Calculated properties

Formula & Space group & Functional & Result \\
\hline
TlZnGaBr4 & P21/m & r²SCAN+rVV10 & average volume of thallium atoms by Bader partitioning 31.8 Å^3; average volume of zinc atoms by Bader partitioning 13.0 Å^3; average volume of gallium atoms by Bader partitioning 24.4 Å^3; average volume of bromine atoms by Bader partitioning 36.4 Å^3 \\
C13H13AgN6O4 & P-1 & r²SCAN+rVV10 & average volume of silver atoms by Bader partitioning 19.6 Å^3; average volume of carbon atoms by Bader partitioning 9.2 Å^3; average volume of oxygen atoms by Bader partitioning 15.4 Å^3; average volume of nitrogen atoms by Bader partitioning 11.2 Å^3; average volume of hydrogen atoms by Bader partitioning 6.0 Å^3 \\
C16H16HgN2O8S2 & P-1 & r²SCAN+rVV10 & average volume of nitrogen atoms by Bader partitioning 5.9 Å^3; average volume of hydrogen atoms by Bader partitioning 5.7 Å^3; average volume of mercury atoms by Bader partitioning 19.9 Å^3; average volume of carbon atoms by Bader partitioning 10.2 Å^3; average volume of oxygen atoms by Bader partitioning 16.1 Å^3; average volume of sulfur atoms by Bader partitioning 19.1 Å^3 \\
BaSrCuGe3 & Fmmm & r2SCAN & average volume of barium atoms by Bader partitioning 27.2 Å^3; average volume of strontium atoms by Bader partitioning 20.8 Å^3; average volume of copper atoms by Bader partitioning 20.2 Å^3; average volume of germanium atoms by Bader partitioning 27.9 Å^3 \\
Y2MgPt3Si4 & P-4m2 & r2SCAN & average volume of yttrium atoms by Bader partitioning 15.2 Å^3; average volume of magnesium atoms by Bader partitioning 5.4 Å^3; average volume of platinum atoms by Bader partitioning 26.3 Å^3; average volume of silicon atoms by Bader partitioning 15.3 Å^3 \\
Ta2RuSi2 & P4/mbm & r2SCAN & average volume of tantalum atoms by Bader partitioning 14.5 Å^3; average volume of ruthenium atoms by Bader partitioning 18.9 Å^3; average volume of silicon atoms by Bader partitioning 13.4 Å^3 \\
Nb4InGaB2 & P-6m2 & r2SCAN & average volume of niobium atoms by Bader partitioning 14.6 Å^3; average volume of indium atoms by Bader partitioning 23.6 Å^3; average volume of gallium atoms by Bader partitioning 20.1 Å^3; average volume of boron atoms by Bader partitioning 12.1 Å^3 \\
Rb3CeF7 & Cm & r2SCAN & average volume of rubidium atoms by Bader partitioning 26.2 Å^3; average volume of cerium atoms by Bader partitioning 15.4 Å^3; average volume of fluorine atoms by Bader partitioning 17.2 Å^3 \\
SrAlSi5O2N7 & P1 & r2SCAN & average volume of strontium atoms by Bader partitioning 20.9 Å^3; average volume of aluminum atoms by Bader partitioning 3.6 Å^3; average volume of silicon atoms by Bader partitioning 3.1 Å^3; average volume of oxygen atoms by Bader partitioning 16.1 Å^3; average volume of nitrogen atoms by Bader partitioning 17.6 Å^3 \\
SrLaAgTe3 & C2/m & r²SCAN+rVV10 & average volume of silver atoms by Bader partitioning 24.8 Å^3; average volume of strontium atoms by Bader partitioning 20.9 Å^3; average volume of lanthanum atoms by Bader partitioning 23.1 Å^3; average volume of tellurium atoms by Bader partitioning 44.0 Å^3 \\
FrAtCl2 & R-3m & r²SCAN+rVV10 & average volume of francium atoms by Bader partitioning 41.2 Å^3; average volume of astatine atoms by Bader partitioning 42.1 Å^3; average volume of chlorine atoms by Bader partitioning 31.5 Å^3 \\
MgIn2 & C2/m & r2SCAN & average volume of magnesium atoms by Bader partitioning 8.9 Å^3; average volume of indium atoms by Bader partitioning 31.9 Å^3 \\
LaPdPO & P4/nmm & r2SCAN & average volume of lanthanum atoms by Bader partitioning 19.6 Å^3; average volume of palladium atoms by Bader partitioning 17.7 Å^3; average volume of phosphorus atoms by Bader partitioning 20.9 Å^3; average volume of oxygen atoms by Bader partitioning 13.6 Å^3 \\
CrZrO4 & P2/c & r²SCAN+U & average volume of chromium atoms by Bader partitioning 7.0 Å^3; average volume of zirconium atoms by Bader partitioning 9.7 Å^3; average volume of oxygen atoms by Bader partitioning 11.2 Å^3 \\
Ba2SrPoO6 & R-3 & r2SCAN & average volume of barium atoms by Bader partitioning 24.6 Å^3; average volume of strontium atoms by Bader partitioning 15.6 Å^3; average volume of polonium atoms by Bader partitioning 11.5 Å^3; average volume of oxygen atoms by Bader partitioning 15.4 Å^3 \\
BaLa2ZnS5 & I4/mcm & r2SCAN & average volume of barium atoms by Bader partitioning 26.7 Å^3; average volume of lanthanum atoms by Bader partitioning 20.4 Å^3; average volume of zinc atoms by Bader partitioning 12.4 Å^3; average volume of sulfur atoms by Bader partitioning 27.9 Å^3 \\
Sb3AsS6 & Cmc21 & r²SCAN+rVV10 & average volume of antimony atoms by Bader partitioning 24.9 Å^3; average volume of arsenic atoms by Bader partitioning 20.4 Å^3; average volume of sulfur atoms by Bader partitioning 28.9 Å^3 \\
Ti2IrCu & Fm-3m & r2SCAN & average volume of titanium atoms by Bader partitioning 9.6 Å^3; average volume of iridium atoms by Bader partitioning 24.7 Å^3; average volume of copper atoms by Bader partitioning 14.4 Å^3 \\
Zr2NbCu & P4/mmm & r2SCAN & average volume of zirconium atoms by Bader partitioning 16.7 Å^3; average volume of niobium atoms by Bader partitioning 21.9 Å^3; average volume of copper atoms by Bader partitioning 19.7 Å^3 \\
Hf2Ni3Si4 & Cmce & r2SCAN & average volume of hafnium atoms by Bader partitioning 13.1 Å^3; average volume of nickel atoms by Bader partitioning 12.7 Å^3; average volume of silicon atoms by Bader partitioning 13.8 Å^3 \\
Li3BiZn2O6 & C2/m & r2SCAN & average volume of lithium atoms by Bader partitioning 3.1 Å^3; average volume of bismuth atoms by Bader partitioning 11.9 Å^3; average volume of zinc atoms by Bader partitioning 8.7 Å^3; average volume of oxygen atoms by Bader partitioning 13.6 Å^3 \\
Cs3CeSc2S6 & C2/m & r²SCAN+rVV10 & average volume of cesium atoms by Bader partitioning 34.1 Å^3; average volume of cerium atoms by Bader partitioning 20.2 Å^3; average volume of scandium atoms by Bader partitioning 10.6 Å^3; average volume of sulfur atoms by Bader partitioning 31.0 Å^3 \\
ZrPd2In2 & Pmmn & r2SCAN & average volume of zirconium atoms by Bader partitioning 15.1 Å^3; average volume of palladium atoms by Bader partitioning 21.7 Å^3; average volume of indium atoms by Bader partitioning 21.3 Å^3 \\
PbMo6S8 & R-3 & r2SCAN & average volume of lead atoms by Bader partitioning 23.9 Å^3; average volume of molybdenum atoms by Bader partitioning 13.3 Å^3; average volume of sulfur atoms by Bader partitioning 23.1 Å^3 \\